According to r²SCAN, Mg9InGa2 (space group P4/mmm) has a bare Drude plasma energy of 7.53 eV, a minimum unscreened plasma energy over polarizations of 7.44 eV, a lowest plasmon excitation energy of 11.93 eV, a −Re(ε)/Im(ε) at a wavelength of 633 nm of 1.6, a solar absorptance of an opaque sample of 18 % and a fraction of daylight transmitted by a 10-nm-thick film of 18 %.

According to r²SCAN, Ti$_2$Ni$_2$Ga intermetallic (space group Immm) has a bare Drude plasma energy of 3.78 eV, a minimum unscreened plasma energy over polarizations of 2.87 eV, a lowest plasmon excitation energy of 15.26 eV, a solar absorptance of an opaque sample of 42 %, a fraction of daylight transmitted by a 10-nm-thick film of 22 % and a spectral extent of optical hyperbolicity of 0.00 eV.

According to r²SCAN, silver selenide (AgSe$_2$) (space group Pa$\bar{3}$) has a bare Drude plasma energy of 4.00 eV, a lowest plasmon excitation energy of 1.70 eV, a width Δ(ħω) of the transparency band above the plasmon of 0.00 eV, a solar absorptance of an opaque sample of 57 %, a fraction of daylight transmitted by a 10-nm-thick film of 67 % and a mean imaginary part of the interband dielectric function from 800 to 2500 nm of 8.4.

At the r²SCAN level, LaPtAl$_2$ intermetallic (space group Cmcm) shows a bare Drude plasma energy of 3.74 eV, a minimum unscreened plasma energy over polarizations of 3.27 eV, a lowest plasmon excitation energy of 13.95 eV, a −Re(ε)/Im(ε) at a wavelength of 633 nm of 0.11, a solar absorptance of an opaque sample of 44 % and a fraction of daylight transmitted by a 10-nm-thick film of 25 %.

According to r²SCAN, ScHfFeCo intermetallic (space group F$\bar{4}$3m) has a bare Drude plasma energy of 3.65 eV, a lowest plasmon excitation energy of 15.29 eV, a solar absorptance of an opaque sample of 46 %, a fraction of daylight transmitted by a 10-nm-thick film of 26 % and a mean imaginary part of the interband dielectric function from 800 to 2500 nm of 29.

At the r²SCAN level, Sc$_4$RhIr$_2$ intermetallic (space group R$\bar{3}$m) shows a bare Drude plasma energy of 3.72 eV, a minimum unscreened plasma energy over polarizations of 3.60 eV, a lowest plasmon excitation energy of 11.65 eV, a −Re(ε)/Im(ε) at a wavelength of 633 nm of 0.20, a solar absorptance of an opaque sample of 45 % and a fraction of daylight transmitted by a 10-nm-thick film of 30 %.

According to r²SCAN, SrMgPt$_2$Zn$_2$ intermetallic (space group P$\bar{3}$m1) has a bare Drude plasma energy of 5.21 eV, a minimum unscreened plasma energy over polarizations of 3.77 eV, a lowest plasmon excitation energy of 6.87 eV, a −Re(ε)/Im(ε) at a wavelength of 633 nm of 0.42 and a solar absorptance of an opaque sample of 36 %.

According to r²SCAN+rVV10, La$_2$Ru intermetallic (space group C2/m) has a bare Drude plasma energy of 2.55 eV, a minimum unscreened plasma energy over polarizations of 2.12 eV, a lowest plasmon excitation energy of 10.95 eV, a solar absorptance of an opaque sample of 41 %, a fraction of daylight transmitted by a 10-nm-thick film of 18 % and a spectral extent of optical hyperbolicity of 0.00 eV.

According to r²SCAN, Sc3As2Te (space group P63/mmc) has a bare Drude plasma energy of 2.90 eV, a minimum unscreened plasma energy over polarizations of 0.57 eV, a lowest plasmon excitation energy of 17.08 eV, an onset of interband transitions of 0.60 eV, a solar absorptance of an opaque sample of 60 % and a fraction of daylight transmitted by a 10-nm-thick film of 43 %.

According to r²SCAN, yttrium vanadium silicide (YV$_2$Si$_2$) (space group I4/mmm) has a bare Drude plasma energy of 3.02 eV, a minimum unscreened plasma energy over polarizations of 1.41 eV, a lowest plasmon excitation energy of 17.68 eV, a solar absorptance of an opaque sample of 47 %, a fraction of daylight transmitted by a 10-nm-thick film of 23 % and a spectral extent of optical hyperbolicity of 0.01 eV.

At the r²SCAN level, Ca$_5$Rh$_2$Zn$_5$ intermetallic (space group C2/m) shows a bare Drude plasma energy of 3.70 eV, a minimum unscreened plasma energy over polarizations of 2.95 eV, a lowest plasmon excitation energy of 11.04 eV, a −Re(ε)/Im(ε) at a wavelength of 633 nm of 0.48, a solar absorptance of an opaque sample of 35 % and a fraction of daylight transmitted by a 10-nm-thick film of 36 %.

At the r²SCAN level, La$_3$Cu$_4$Al$_4$ intermetallic (space group I$\bar{4}$3m) shows a bare Drude plasma energy of 2.37 eV, a lowest plasmon excitation energy of 11.88 eV, a solar absorptance of an opaque sample of 42 %, a fraction of daylight transmitted by a 10-nm-thick film of 22 % and a mean imaginary part of the interband dielectric function from 800 to 2500 nm of 40.